Sm2CrNiSi4 (Pmmn), (001) surface | r²SCAN | γ$_{surf}$: 1.71 J m⁻²
La$_{3}$Zn$_{2}$In$_{3}$ (Immm) | r²SCAN | Drude plasma energy ħΩ_p: 3.11 eV | v$_{F}$,rms: 4.55 ×10⁵ m/s | ρλ: 25.3 ×10⁻¹⁶ Ω m² | plasma frequency along the direction where it is lowest: 2.33 eV | Drude plasma energy (maximum over directions): 3.74 eV | ρλ along the most favorable axis: 19.2 ×10⁻¹⁶ Ω m²
wurtzite ZnO (P63mc), Ga on Zn's site next to interstitial H | HSE (remark: at or just beyond a band edge in HSE06) | (2+/0) transition level above the valence band: 2.63 eV | (2+/0) transition level below the conduction band: -0.10 eV
AuSb$_{2}$As (Cm) | r²SCAN | real part of the dielectric constant at a wavelength of 633 nm: -14 | ε$_{2}$ at 633 nm: 32
NiCu4Au (C2/m) | r²SCAN | DOS(E$_{F}$): 0.39 per eV per atom
TiNi$_{5}$Si (P4/mmm) | r²SCAN | DOS(E$_{F}$): 0.19 per eV per atom
La$_{2}$CCl$_{2}$ (P$\bar{3}$m1) | r2SCAN+rVV10 | mass density: 4.61 g/cc | atomization energy per atom: 5.44 eV atom⁻¹
BiSe2 (P21/m), no spin | r2SCAN+rVV10 | mean atomic volume: 25.9 Å³/atom
InAlO3 (Pnma) | r²SCAN (remark: without LO-TO splitting) | top zone-centre optical mode: 705 1/cm
AgNb(PO4)2 (C2/m), holes | HSE06 with spin–orbit coupling (remark: The holes are so heavy that they may hop rather than move in bands, which the calculation assumes) | peak relaxation-time-normalized power factor at 300 K: 10 ×10¹⁰ W/(m K² s) | peak relaxation-time-normalized power factor at 600 K: 9.1 ×10¹⁰ W/(m K² s) | peak relaxation-time-normalized power factor at 900 K: 7.2 ×10¹⁰ W/(m K² s)
Ru$_{3}$Sb$_{2}$ (P$\bar{3}$m1) | GGA-PBEsol | bulk modulus K: 184 GPa
Cu2Au3 (Immm) | r²SCAN | elastic tensor component C$_{11}$: 186 GPa | elastic tensor component C$_{12}$: 151 GPa | elastic tensor component C$_{13}$: 141 GPa | elastic tensor component C$_{22}$: 156 GPa | elastic tensor component C$_{23}$: 146 GPa | elastic tensor component C$_{33}$: 174 GPa
KTlBa$_{2}$Br$_{6}$ (R3) | LDA | mean atomic volume: 38.6 Å³/atom
Zn2SeS (P3m1) | r²SCAN | electron Fröhlich coupling constant: 0.476 | polaron binding energy for electrons: 17 meV | effective mass of the electron polaron: 0.19 m_0 | hole Fröhlich parameter α$_{h}$: 0.992 | hole polaron stabilization energy: 36 meV | m$_{pol}$ (holes): 1.0 m_0
ZnSc5GaAl4O16 (P21/m) | r²SCAN | mass density: 4.20 g/cc | atomization energy per atom: 6.43 eV atom⁻¹
SrCaFeO$_{4}$ (I4mm) | r2SCAN+U | interband ε$_{2}$ at 0.5 eV: 3.6 | interband ε$_{2}$ at 0.75 eV: 2.4 | interband ε$_{2}$ at 1 eV: 1.9 | interband ε$_{2}$ at 1.25 eV: 1.1 | interband ε$_{2}$ at 1.5 eV: 0.97 | interband ε$_{2}$ at 2 eV: 1.2
smithsonite (ZnCO3) (R-3c), at 300 K | r²SCAN | lattice thermal conductivity along the a axis within a single 100 nm grain: 4.2 W/m·K | grain-interior phonon thermal conductivity parallel to b at 100 nm grain size: 4.2 W/m·K | κ$_{L}$ ∥ c (within one 100 nm grain): 3.9 W/m·K
K$_{2}$NaZnF$_{6}$, (110) surface slab, about 9 Å thick, with Br for the outermost F | HSE | electronic density of states near the Fermi level (within about 0.2 eV): 0.046 states/eV per atom
MgPd2CuGa2 (P-3m1) | r²SCAN | DOS(E$_{F}$): 0.28 per eV per atom
YTi$_{0.875}$Al$_{0.125}$O$_{3}$ (Pnma), randomly substituted solid solution | HSE | computed bandgap: 2.20 eV
Zn$_{5}$Se$_{4}$S (R3m), Zn-site Li, site 3a at 0 0 0, in the growth that favours it most | r2SCAN with HSE06 band edges | ΔH$_{f}$ (E$_{F}$ = E$_{VBM}$ + E$_{g}$/2): -0.29 eV
TiCoGe (P$\bar{6}$2m) | r²SCAN | interband ε$_{2}$ at 0.5 eV: 19 | interband ε$_{2}$ at 0.75 eV: 16 | interband ε$_{2}$ at 1 eV: 15 | interband ε$_{2}$ at 1.25 eV: 25 | interband ε$_{2}$ at 1.5 eV: 26 | interband ε$_{2}$ at 2 eV: 29
C$_{18}$H$_{20}$Cd$_{2}$N$_{10}$O$_{12}$ (P$\bar{1}$) | r2SCAN+rVV10 | formation enthalpy: -0.46 eV atom⁻¹
Y$_{2}$Ir$_{2}$O$_{7}$ (Fd$\bar{3}$m) | r²SCAN | F$_{vib}$(50 K): 66 meV per atom | F$_{vib}$(100 K): 65 meV per atom | F$_{vib}$(200 K): 56 meV per atom | F$_{vib}$(298 K): 40 meV per atom | F$_{vib}$(600 K): -45 meV per atom | F$_{vib}$(1000 K): -214 meV per atom
MgNb$_{2}$S$_{4}$ (Pnnm), (001) surface plane, 6.7 Å film | HSE | computed bandgap: 0.55 eV
PdCoPt$_{4}$ (Pmmm) | EAM (force field) | lowest optical phonon frequency at Γ (imaginary shown as negative): 52.82 1/cm
petzite (AuAg3Te2), (111) slab | r²SCAN | γ$_{surf}$: 0.34 J m⁻²
Hg2CdTe2Se (Cmc21) | HSE06 with spin–orbit coupling | intrinsic carrier concentration n$_{i}$ at T = 300 K: 9.5e+15 cm⁻³ | intrinsic carrier concentration n$_{i}$ at T = 600 K: 3.7e+17 cm⁻³ | intrinsic carrier concentration n$_{i}$ at T = 900 K: 1.7e+18 cm⁻³
Pt$_{7}$Ni (Fm$\bar{3}$m) | r²SCAN | spin polarization near E$_{F}$: -32.78 % | maximum local spin moment: 1.139 Bohr magnetons
TiRhAu (Imm2) | r²SCAN | DOS(E$_{F}$): 0.45 per eV per atom
Ca$_{5}$CoO$_{6}$ (C2/m) | r2SCAN+U | m*$_{DOS}$ (electrons): 5.2 m_0 | CB effective density of states at 300 K: 3e+20 cm⁻³ | splitting between the lowest CB and the next like-spin CB: 0.93 eV | energy distance to the bottom of the conduction band of opposite spin: 1.12 eV | hole mass: 3.4 m_0 | density of states effective mass of holes: 2.7 m_0
amorphous germanium-selenium (47 at.% Ge and 53 at.% Se) | r²SCAN (remark: a learned potential made the glass) | low-frequency dielectric constant: 20.154